TiNi₂SiO₆ (P2₁/c, monoclinic) was studied in r2SCAN+U, where its largest atomic magnetic moment equals 1.69 μB, its spontaneous magnetization equals 0.00 T and its energy change from FM to the most stable non-FM ordering equals -1 meV per magnetic atom.

Within HSE06, InGd₃O₆ (R3̄, rhombohedral) is found to have a largest atomic magnetic moment of 6.86 μB, a spontaneous magnetization of 0.00 T and an energy change from FM to the most stable non-FM ordering of -2 meV per magnetic atom.

Within r2SCAN+rVV10, Ba2LaCu3O7 (Pmmm) is found to have a largest atomic magnetic moment of 0.42 μB, a spontaneous magnetization of 0.00 T, an abs((N_↑ − N_↓)/(N_↑ + N_↓)) at E_F of 0.00 % and an energy change from FM to the most stable non-FM ordering of -26 meV per magnetic atom.

FeCoB2 (Pmc21) was studied in r²SCAN (remark: the magnetic order is undecided), where its largest atomic magnetic moment equals 1.77 μB, its spontaneous magnetization equals 0.00 T, its abs((N_↑ − N_↓)/(N_↑ + N_↓)) at E_F equals 0.00 % and its energy change from FM to the most stable non-FM ordering equals -4 meV per magnetic atom.

Within r2SCAN+U, VGaO₃ (P1̄, triclinic) is found to have a largest atomic magnetic moment of 1.50 μB, a spontaneous magnetization of 0.00 T and an energy change from FM to the most stable non-FM ordering of -12 meV per magnetic atom.

Within r²SCAN, RuGaY₂O₆ (P2₁/c, monoclinic) (remark: the magnetic order is undecided) is found to have a largest atomic magnetic moment of 0.63 μB, a spontaneous magnetization of 0.00 T and an energy change from FM to the most stable non-FM ordering of -1 meV per magnetic atom.

Within PBEsol, VNi8 (I4/mmm) (remark: the magnetic order is undecided) is found to have a largest atomic magnetic moment of 0.23 μB, a spontaneous magnetization of 0.16 T, an abs((N_↑ − N_↓)/(N_↑ + N_↓)) at E_F of 42 % and an energy change from FM to the most stable non-FM ordering of 1 meV per magnetic atom.

MoTa₁₅Ag₁₆O₄₈ (P1, triclinic) was studied in r²SCAN, where its largest atomic magnetic moment equals 0.43 μB, its spontaneous magnetization equals 0.00 T and its energy change from FM to the most stable non-FM ordering equals -5 meV per magnetic atom.

FeSb3 (Im-3) was studied in r²SCAN, where its largest atomic magnetic moment equals 1.70 μB, its spontaneous magnetization equals 0.00 T, its abs((N_↑ − N_↓)/(N_↑ + N_↓)) at E_F equals 0.00 % and its energy change from FM to the most stable non-FM ordering equals -42 meV per magnetic atom.

Within r2SCAN+rVV10, WBi₂O₇ (Cm, monoclinic) is found to have a largest atomic magnetic moment of 0.58 μB, a spontaneous magnetization of 0.00 T and an energy change from FM to the most stable non-FM ordering of -2 meV per magnetic atom.

Within HSE06, Ti₇YSi₈O₂₈ (C2, monoclinic) is found to have a largest atomic magnetic moment of 0.72 μB, a spontaneous magnetization of 0.02 T and an energy change from FM to the most stable non-FM ordering of -3 meV per magnetic atom.

Within r²SCAN, Gd2TaO5 (P21/c) is found to have a largest atomic magnetic moment of 6.82 μB and a spontaneous magnetization of 0.00 T.